DFT results

DFT-r2SCAN run on silver neptunium fluoride (Ag3NpF8) (I4/mmm, #139) finished: volume of the unit cell = 347.5 Å³, number of atoms in the cell = 24
DFT-PBEsol run on TaNbRh4Al6 (I4/mmm) finished: unit cell volume = 340.7 Å³, number of atoms in the cell = 24
DFT-PBEsol run on MnCuAl2 (P4/mmm) finished: conventional cell volume = 50.85 Å³, number of formula units Z = 1
DFT-r2SCAN run on titanium nickel germanide (TiNi3Ge2) (P6_3/mmc, #194) finished: conventional cell volume = 150.8 Å³, number of atoms in the cell = 12
DFT-r2SCAN run on cubic SrCoO3 finished: conventional cell volume (5 atoms) = 55.00 Å³
DFT-PBEsol run on Si3C2Ge (Imm2) finished: unit cell volume (12 atoms) = 156.3 Å³
PBE+U run on cobalt tin oxide (Co3Sn2O8) (P2_1/c, #14) finished: unit cell volume = 325.3 Å³, number of formula units Z = 2
r2SCAN+U run on cobalt vanadium oxide (CoVO4) (Cmcm, #63) finished: volume of the conventional unit cell = 255.4 Å³, number of formula units Z = 4